DFT (r2SCAN) predicts that PdPt$_{3}$Ge$_{2}$ [Pmc2$_{1}$, #26] has a mean Bader effective charge Q$_{B}$ of Pd of -0.02 e, a mean Bader effective charge Q$_{B}$ of Pt of -0.47 e and a mean Bader effective charge Q$_{B}$ of Ge of 0.71 e.

hybrid DFT (HSE06) predicts that RbPbSbCl$_{6}$ [P312, #149] has a theoretical maximum bandgap in the neighbourhood of the Fermi energy of 3.875 eV and a theoretical energy gap between occupied and unoccupied states of 3.875 eV.

HSE06+D3(BJ) predicts that C$_{18}$H$_{10}$S$_{2}$ [P2$_{1}$/c, #14] has a theoretical E$_{g}$ of 3.02 eV.

HSE06 + spin-orbit coupling gives Cu$_{2}$Ga$_{2}$Te$_{3}$S [C2, #5] a S (undoped, highest-σ direction, 900 K) of -434 μV/K, a Seebeck coefficient α without doping (second most conductive axis, T = 900 K) of -362 μV/K and a thermopower S at 900 K (undoped, direction of third-highest electrical conductivity) of -209 μV/K.

DFT (r2SCAN) gives Ca$_{2}$ZnSi$_{2}$O$_{7}$ [P$\bar{4}$2$_{1}$m, #113] (remark: signs depend on the cell's orientation) a piezoelectric stress coefficient e$_{14}$ of 0.15 C m⁻² and a piezoelectric stress coefficient e$_{36}$ of -0.11 C m⁻².

DFT (r2SCAN) gives Ti5NbNi4 [P4/mmm] a N_3d(E$_{F}$) of Ti in states/(eV·Ti atom) of 1.01, a N_4d(E$_{F}$) of Nb in states/(eV·Nb atom) of 0.48 and a N_3d(E$_{F}$) of Ni in states/(eV·Ni atom) of 0.49.

r2SCAN+rVV10 gives C$_{12}$H$_{36}$AgBiI$_{12}$N$_{4}$ [P$\bar{1}$, #2] a formation energy from the elements of -0.26 eV per atom.

DFT (PBEsol) predicts that Mo$_{3}$Cu [Pm$\bar{3}$n, #223] has a mean atomic volume of 14.3 Å³ per atom.

r2SCAN + spin-orbit coupling predicts that YFeNiGe2 [I-4m2] has a MAE density of -0.71 MJ/m³ and an E$_{MCA}$ of -0.36 meV per magnetic atom.

r2SCAN+rVV10 gives ordered Sr$_{0.5}$Ca$_{0.5}$Sb$_{2}$ [Pm, #6] an elastic shear modulus of 19.2 GPa, an elastic modulus of 48.8 GPa, a Poisson's coefficient ν of 0.27, a ρ$_{calc}$ of 5.61 g/cc, a K of 33.1 GPa and an elastic anisotropy index Aᵁ of 1.9.

r2SCAN+rVV10 with HSE06 band edges gives P-4m2 AlGaAs2(100) [zincblende (110)] on P-4m2 AlInAs2(100) [zincblende (110)] (remark: not checked against measurements) a barrier height for holes going from AlGaAs$_{2}$ to AlInAs$_{2}$ of -0.14 eV and a barrier height for electrons going from AlInAs$_{2}$ to AlGaAs$_{2}$ of 0.22 eV.

SCAN+rVV10 gives Ti$_{4}$Mo [R$\bar{3}$m, #166] an electronic DOS in a window of about ±0.2 eV centered on the Fermi energy of 0.982 states/eV per atom.